Computed values

r2SCAN run on zinc-blende GaN in F-43m finished: mean linear thermal expansion (1000 K) = 5.9 ppm/K, mean linear thermal expansion (1300 K) = 6.1 ppm/K
r2SCAN run on IrAl3 in P63/mmc finished: mean linear thermal expansion (100 K) = 4.5 ppm/K, mean linear thermal expansion (200 K) = 7.4 ppm/K, mean linear thermal expansion (300 K) = 8.5 ppm/K, mean linear thermal expansion (400 K) = 9.0 ppm/K, mean linear thermal expansion (500 K) = 9.2 ppm/K, mean linear thermal expansion (700 K) = 9.4 ppm/K
r2SCAN run on TaAlO4 in Pbcn finished: mean linear thermal expansion (100 K) = 1.1 ppm/K, mean linear thermal expansion (200 K) = 3.1 ppm/K, mean linear thermal expansion (300 K) = 4.5 ppm/K, mean linear thermal expansion (400 K) = 5.3 ppm/K, mean linear thermal expansion (500 K) = 5.8 ppm/K, mean linear thermal expansion (700 K) = 6.3 ppm/K
r2SCAN run on T′-La2CuO4 in I4/mmm finished: mean linear thermal expansion (1000 K) = 12.8 ppm/K